* CaAs₂O₆ (P3̄1m), temperature: 300: r²SCAN κph ∥ c (300 K, BTE, r2SCAN) 7.82 W/(m·K)
* NaZnSnSb (P2₁): r²SCAN net magnetization 0.00 Bohr magnetons per atom